DFT results

At the PBEsol level, AlVO4 [Fd-3m] shows a volume of the unit cell of 528.8 Å³, a number of atoms in the cell of 48 and a volume per atom of 11.02 Å³.
According to PET-OMat-S (machine-learned potential), Co2MnPd [P4mm] has a volume of the conventional unit cell (Z = 2) of 101.1 Å³ and a volume per atom of 12.63 Å³.
According to PBEsol, Co5FeMg2 [I4/mmm] has a unit cell volume (16 atoms) of 193.3 Å³ and a volume per atom of 12.08 Å³.
According to rev-vdW-DF2, Zr3Pd4Sb4 [I-42m] has a volume of the unit cell (Z = 2) of 514.2 Å³ and a volume per atom of 23.37 Å³.
According to MACE-MPA-0 (a learned potential that was trained on PBE), at its own relaxed structure and not DFT's, zinc-blende ZnS [F-43m] has a unit cell volume of 161.7 Å³, a number of formula units Z of 4 and a volume per atom of 20.21 Å³.
According to r²SCAN, Cr4N [Fdd2] has a unit cell volume (40 atoms) of 414.0 Å³.
According to rev-vdW-DF2, CGe3 [P6_3mc] has a unit cell volume (Z = 2) of 144.1 Å³.
At the Stillinger-Weber (force field) level, Hg7S5SeTe [R3m] shows a unit cell volume (hexagonal axes) of 1115 Å³ and a number of atoms in the cell of 42.
According to r2SCAN+rVV10, AcLa2Se6Tl3 [C2/m] has a unit cell volume of 777.4 Å³ and a number of formula units Z of 2.
At the r²SCAN level, B6CaCr2 [Immm] shows a conventional cell volume of 166.9 Å³, a number of formula units Z of 2 and a volume per atom of 9.270 Å³.
At the PBEsol level, fcc lithium metal shows a cell volume V (4 atoms) of 78.85 Å³ and a volume per atom of 19.71 Å³.
At the r²SCAN level, Ca2Ge [Pnma] shows a cell volume V of 333.4 Å³, a number of formula units Z of 4 and a volume per atom of 27.78 Å³.
According to HSE06+D3, AuBrHgS [Pmma] has a unit-cell volume (Z = 4) of 439.0 Å³.
According to r²SCAN, Ti6CuZn2 [I4/mmm] has a volume of the conventional unit cell (18 atoms) of 284.0 Å³.
According to PBEsol, BiGeSbTe4 [I-4m2] has a cell volume V (Z = 2) of 440.6 Å³.
According to r²SCAN, MgN4SiY2 [I-42m] has a cell volume V of 229.3 Å³ and a number of formula units Z of 2.